{"compound": "BBa2HN2", "space_group": "Pnma", "method": "r2SCAN+SOC", "valence spin splitting [meV]": 0.00, "valence spin splitting coefficient α [eV Å]": 0.00, "conduction spin splitting [meV]": 0.00, "conduction spin splitting coefficient α [eV Å]": 0.00}
{"compound": "Hf3Ge2 (100) on SnO2 (100)", "method": "r2SCAN+rVV10", "shortest distance across [Å]": 1.92, "interface dipole [eV]": -2.52}
{"compound": "TlZr3", "space_group": "Pm-3m", "method": "r2SCAN+rVV10", "volume [Å³ per atom]": 22.1}
{"compound": "CoLiNaS2", "space_group": "Cm", "method": "r2SCAN+rVV10", "remark": "doubtful", "electron effective mass [electron masses]": 2.66}
{"compound": "F6GaY", "space_group": "Fm-3m", "system": "p-type carriers", "method": "HSE06+SOC", "Seebeck coefficient at 900 K (doping 1e+18 per cm³) [μV/K]": 905, "Seebeck coefficient at 900 K (doping 1e+19 per cm³) [μV/K]": 707, "Seebeck coefficient at 900 K (doping 1e+20 per cm³) [μV/K]": 508, "Seebeck coefficient at 900 K (doping 1e+21 per cm³) [μV/K]": 310}
{"compound": "BaO8P2Te", "space_group": "R32", "method": "HSE06", "calculated band gap [eV]": 4.39}
{"compound": "CdCu2SSe3Sn", "space_group": "Cm", "system": "Se vacancy, 4b (0.14 0.25 0.77), allowed μ_i giving the lowest defect E_form", "method": "r2SCAN with HSE06 band edges", "remark": "further charges may be stable", "formation energy with Fermi level in mid gap [eV]": 1.08}
{"compound": "Zn3RuO5", "space_group": "Pmn21", "method": "r²SCAN", "formation energy [eV per atom]": -1.47}